DFT results

## V2MnRu (Fm-3m)
r2SCAN results
energy above hull: 48 meV/atom
cohesive energy: 4.97 eV/atom
states at Fermi level: 0.76 per eV per atom
unenhanced Sommerfeld coefficient: 7.16 mJ/(mol K²)
density: 7.97 g/cm³